* tetragonal FeNi2 (I4/mmm): MEAM (force field) unit cell volume (6 atoms) 68.01 Å³, volume per atom 11.34 Å³
* monoclinic Y2ZnPtO6 (C2/m): SevenNet-l3i5+D3(BJ) (machine-learned potential) unit cell volume 240.9 Å³, number of formula units Z 2, volume per atom 12.04 Å³
* YI3 (Cmcm): optB86b-vdW unit cell volume (16 atoms) 571.7 Å³, volume per atom 35.73 Å³
* Co2Pd3Ni2 (R3m): EAM (force field) unit cell volume (hexagonal axes) 270.9 Å³, number of formula units Z 3
* orthorhombic Al4CO3S (Cmc21): r²SCAN unit cell volume (Z = 4) 492.5 Å³, volume per atom 13.68 Å³
* cubic TaMn4Os (F-43m): PET-OMat-S (machine-learned potential) unit cell volume (24 atoms) 297.3 Å³
* monoclinic Rb2CuTaTe2Se2 (C2/c): r2SCAN+rVV10 unit cell volume 1073 Å³, number of atoms in the cell 32, volume per atom 33.53 Å³
* orthorhombic La3PdPt3 (Imm2): r²SCAN unit cell volume 341.2 Å³, number of formula units Z 2